First-principles data

Formula & Space group & Method & Remark & Result \\
\hline
Cd$_{4}$ZnS$_{4}$Te & No. 44 & PET-OMat-S (machine-learned potential) & - & cell volume 533.3 Å³; number of formula units Z 2; volume per atom 26.67 Å³ \\
Ti$_{2}$F$_{3}$I$_{3}$ & No. 38 & HSE06+D3 & doubtful: it relaxed to a cell whose proportions differ from the given one's by over 8% & unit cell volume 473.5 Å³; number of atoms in the cell 16; volume per atom 29.59 Å³ \\
RbNaMg$_{2}$F$_{6}$ & No. 123 & DFT-PBE & - & unit cell volume 131.4 Å³; number of formula units Z 1 \\
Sc$_{3}$SiC & No. 221 & DFT (LDA) & - & volume of the conventional unit cell (5 atoms) 81.74 Å³ \\